ZrNi<sub>4</sub>In in F-43m, no. 216 by r²SCAN → wavelength of the dip in reflectivity 600 nm, reflectivity at the dip 49 %
LiAg<sub>2</sub>Si in Fm-3m, no. 225 by WC → density of states within about 0.2 eV of the Fermi energy 0.243 states/eV per atom, average v<sub>F</sub> 10.90 10⁵ m/s